* HfTiMn in Imma: DFT-r2SCAN energy above hull 33 meV/atom, cohesive energy 4.83 eV/atom, states at Fermi level 1.00 per eV per atom, unenhanced Sommerfeld coefficient 7.05 mJ/(mol K²), density 8.84 g/cm³, formation energy with spin-orbit coupling -0.074 eV/atom
* Cu$_5$ZnGa$_2$ in I4/mmm, No. 139: DFT-r2SCAN energy above hull 61 meV/atom, cohesive energy 3.39 eV/atom, states at Fermi level 0.24 per eV per atom, unenhanced Sommerfeld coefficient 4.48 mJ/(mol K²), density 8.66 g/cm³
* Ca$_6$Pt$_2$Ag in Immm, No. 71: DFT-r2SCAN energy above hull 48 meV/atom, cohesive energy 3.56 eV/atom, states at Fermi level 0.54 per eV per atom, unenhanced Sommerfeld coefficient 11.52 mJ/(mol K²), density 4.77 g/cm³, formation energy with spin-orbit coupling -0.571 eV/atom
* Ni$_2$AuGa in P4/mmm, No. 123: DFT-r2SCAN energy above hull 61 meV/atom, cohesive energy 4.08 eV/atom, states at Fermi level 0.33 per eV per atom, unenhanced Sommerfeld coefficient 3.08 mJ/(mol K²), density 12.34 g/cm³, formation energy with spin-orbit coupling -0.207 eV/atom
* Zr$_3$RhPd$_2$Zn$_3$ in P$\bar{6}$2m, No. 189: DFT-r2SCAN energy above hull 40 meV/atom, cohesive energy 4.51 eV/atom, states at Fermi level 0.64 per eV per atom, unenhanced Sommerfeld coefficient 13.59 mJ/(mol K²), density 8.54 g/cm³
* LuRu$_4$B$_4$ in I4$_1$/acd, No. 142: DFT-r2SCAN energy above hull 0.0 meV/atom, cohesive energy 6.55 eV/atom, states at Fermi level 0.78 per eV per atom, unenhanced Sommerfeld coefficient 16.47 mJ/(mol K²), density 10.08 g/cm³ [observed: density 10.03 g/cm³ (measured density)]
* CoPd$_4$ in I4/mmm, No. 139: DFT-r2SCAN energy above hull 6 meV/atom, cohesive energy 4.24 eV/atom, states at Fermi level 0.93 per eV per atom, unenhanced Sommerfeld coefficient 10.95 mJ/(mol K²), density 11.31 g/cm³
* Li3MnCr2Se6 in C2/m: DFT-r2SCAN energy above hull 25 meV/atom, cohesive energy 3.57 eV/atom, states at Fermi level 0.34 per eV per atom, unenhanced Sommerfeld coefficient 9.6 mJ/(mol K²), density 4.84 g/cm³
* RbAgScBr$_6$ in P312, No. 149: r2SCAN+rVV10 energy above hull 83 meV/atom, cohesive energy 3.27 eV/atom, states at Fermi level 0.74 per eV per atom, unenhanced Sommerfeld coefficient 15.66 mJ/(mol K²), density 3.89 g/cm³
* Ba$_2$CaMg in Imm2, No. 44: DFT-r2SCAN energy above hull 50 meV/atom, cohesive energy 1.97 eV/atom, states at Fermi level 0.77 per eV per atom, unenhanced Sommerfeld coefficient 7.24 mJ/(mol K²), density 2.93 g/cm³
* MnTi$_2$Te$_6$ in C2/m, No. 12: r2SCAN+rVV10 energy above hull 18 meV/atom, cohesive energy 3.82 eV/atom, states at Fermi level 0.34 per eV per atom, unenhanced Sommerfeld coefficient 7.20 mJ/(mol K²), density 6.23 g/cm³, formation energy with spin-orbit coupling -0.673 eV/atom
* Sc$_8$Ru$_2$Ga in Imm2, No. 44: DFT-r2SCAN energy above hull 28 meV/atom, cohesive energy 4.73 eV/atom, states at Fermi level 0.73 per eV per atom, unenhanced Sommerfeld coefficient 18.9 mJ/(mol K²), density 4.62 g/cm³
* Ag$_3$Br$_2$Cl$_2$ in P$\bar{1}$, No. 2: r2SCAN+rVV10 energy above hull 0.0 meV/atom, cohesive energy 2.69 eV/atom, states at Fermi level 0.28 per eV per atom, unenhanced Sommerfeld coefficient 4.55 mJ/(mol K²), density 5.57 g/cm³
* LaPd$_3$B in P4mm, No. 99: DFT-r2SCAN energy above hull 48 meV/atom, cohesive energy 5.17 eV/atom, states at Fermi level 0.19 per eV per atom, unenhanced Sommerfeld coefficient 2.30 mJ/(mol K²), density 9.37 g/cm³
* SrMg2Zn in P4/nmm: DFT-r2SCAN energy above hull 53 meV/atom, cohesive energy 1.77 eV/atom, states at Fermi level 0.57 per eV per atom, unenhanced Sommerfeld coefficient 5.36 mJ/(mol K²), density 3.10 g/cm³
* LaTaSi3 in P63/mmc: DFT-r2SCAN energy above hull 15 meV/atom, cohesive energy 5.82 eV/atom, states at Fermi level 0.48 per eV per atom, unenhanced Sommerfeld coefficient 5.60 mJ/(mol K²), density 6.92 g/cm³, formation energy with spin-orbit coupling -0.640 eV/atom
* ZrAuGe$_2$ in P4/nmm, No. 129: DFT-r2SCAN energy above hull 67 meV/atom, cohesive energy 4.65 eV/atom, states at Fermi level 0.39 per eV per atom, unenhanced Sommerfeld coefficient 3.72 mJ/(mol K²), density 9.92 g/cm³, formation energy with spin-orbit coupling -0.438 eV/atom
* Mg$_2$Rh$_5$AgB$_2$ in P4/mbm, No. 127: DFT-r2SCAN energy above hull 21 meV/atom, cohesive energy 5.03 eV/atom, states at Fermi level 0.38 per eV per atom, unenhanced Sommerfeld coefficient 8.9 mJ/(mol K²), density 8.64 g/cm³
* Nb2RuGa3 in P63/mmc: DFT-r2SCAN energy above hull 43 meV/atom, cohesive energy 5.03 eV/atom, states at Fermi level 0.69 per eV per atom, unenhanced Sommerfeld coefficient 9.78 mJ/(mol K²), density 9.00 g/cm³
* Ca$_3$CuIn$_3$Si$_2$ in P$\bar{6}$2m, No. 189: DFT-r2SCAN energy above hull 94 meV/atom, cohesive energy 3.43 eV/atom, states at Fermi level 0.19 per eV per atom, unenhanced Sommerfeld coefficient 4.05 mJ/(mol K²), density 4.81 g/cm³
* PdPt$_3$Zn$_4$ in I4/mmm, No. 139: DFT-r2SCAN energy above hull 1 meV/atom, cohesive energy 4.01 eV/atom, states at Fermi level 0.19 per eV per atom, unenhanced Sommerfeld coefficient 3.60 mJ/(mol K²), density 14.05 g/cm³, formation energy with spin-orbit coupling -0.605 eV/atom
* YInBi$_2$ in P4/mmm, No. 123: r2SCAN+rVV10 energy above hull 101 meV/atom, cohesive energy 3.51 eV/atom, states at Fermi level 0.46 per eV per atom, unenhanced Sommerfeld coefficient 4.36 mJ/(mol K²), density 8.99 g/cm³, formation energy with spin-orbit coupling -0.476 eV/atom
* YbRu$_2$Al$_{10}$ in Cmcm, No. 63: DFT-r2SCAN energy above hull 0.0 meV/atom, cohesive energy 4.42 eV/atom, states at Fermi level 0.40 per eV per atom, unenhanced Sommerfeld coefficient 12.2 mJ/(mol K²), density 5.14 g/cm³, formation energy with spin-orbit coupling -0.536 eV/atom
* Lu$_5$Ge$_3$C in P6$_3$/mcm, No. 193: DFT-r2SCAN energy above hull 6 meV/atom, cohesive energy 5.38 eV/atom, states at Fermi level 0.62 per eV per atom, unenhanced Sommerfeld coefficient 13.23 mJ/(mol K²), density 9.95 g/cm³